Crystal; Space group; Method; Result
Ba5La3Se8; R-3m; r²SCAN+rVV10; resistivity times mean free path along worst axis 27.5 ×10⁻¹⁶ Ω m²
YMo2Fe5Co5; #2; r2SCAN; "resistivity times mean free path along worst axis 20.4 ×10⁻¹⁶ Ω m²; spin polarisation of current 42 %"